## SnZnSe2 (tin zinc selenide) (#187)
rev-vdW-DF2 results
unit cell volume: 245.0 Å³
number of atoms in the cell: 8
volume per atom: 30.63 Å³

## Ba3Ti2PbO9 (Amm2)
GGA-PBE results
unit cell volume: 424.5 Å³
number of atoms in the cell: 30

## TiTe4 (titanium telluride) (#124)
r2SCAN+rVV10 results
unit cell volume (10 atoms): 292.6 Å³

## Ti2PtNiSi2 (titanium platinum nickel silicide) (#160)
SCAN+rVV10 results
unit cell volume (hexagonal axes, 18 atoms): 275.2 Å³
volume per atom: 15.29 Å³

## MoNb2TaC4 (Pmmm)
PET-MAD-S 1.6 (machine-learned potential) results
unit cell volume (Z = 1): 88.21 Å³

## Zn3S2Se (P3m1)
LDA results
unit cell volume (Z = 1): 116.5 Å³
volume per atom: 19.41 Å³

## W-V compound WV (#221)
PET-OMat-S (machine-learned potential) results
unit cell volume: 29.32 Å³
number of atoms in the cell: 2
volume per atom: 14.66 Å³

## Br1 Cl1 Cs2 (#123)
LDA results
unit cell volume: 135.2 Å³
number of formula units Z: 1

## Pt-In compound Pt3In (#139)
r²SCAN results
unit cell volume: 130.4 Å³
number of formula units Z: 2

## As1 La4 S7 (#115)
HSE results
unit cell volume: 272.2 Å³
number of atoms in the cell: 12

## CoAl2Ge2 (cobalt aluminum germanide) (#12)
MACE-MPA-0 (machine-learned potential) results
unit cell volume: 312.7 Å³
number of formula units Z: 4
volume per atom: 15.63 Å³

## tetragonal CsAuCl3 perovskite (#139)
GGA-PBEsol results
unit cell volume (Z = 4): 578.4 Å³
volume per atom: 28.92 Å³

## fcc nickel
EAM (force field) results
unit cell volume (4 atoms): 43.60 Å³
volume per atom: 10.90 Å³

## ScFe3B2 (scandium iron boride) (#191)
GGA-PBEsol results
unit cell volume (Z = 1): 61.54 Å³

## YScIn2N4 (yttrium scandium indium nitride) (#166)
GGA-PBEsol results
unit cell volume (hexagonal axes, 48 atoms): 607.0 Å³
volume per atom: 12.65 Å³

## Sr-Pd-Pt compound Sr4Pd2Pt (#166)
r²SCAN results
unit cell volume (hexagonal axes): 612.4 Å³
number of atoms in the cell: 21

## Ni2Mn3Sb(PO4)6 (P1)
r2SCAN+U results
unit cell volume: 433.8 Å³
number of formula units Z: 1
volume per atom: 12.05 Å³

## elemental sodium (#229)
optB88-vdW results
unit cell volume (2 atoms): 71.41 Å³

## cubic sodium tetraselenoantimonate (#217)
PET-OMat-S (machine-learned potential) results
unit cell volume (16 atoms): 432.1 Å³
volume per atom: 27.01 Å³

## Rh4Co (C2/m)
GGA-PBEsol results
unit cell volume: 129.6 Å³
number of formula units Z: 2

## Al7 As2 N2 P3 (#8)
PET-MAD-S 1.6+D3(BJ) (machine-learned potential) results
unit cell volume (28 atoms): 484.2 Å³

## PbHg3Te4 (lead mercury telluride) (#215)
AM05 results
unit cell volume: 304.9 Å³
number of atoms in the cell: 8

## YNiB2 (yttrium nickel boride) (#38)
r²SCAN results
unit cell volume: 109.1 Å³
number of formula units Z: 2

## ζ′-Au5Sn
PET-OMAD-S (machine-learned potential) results
unit cell volume (hexagonal axes): 320.5 Å³
number of formula units Z: 3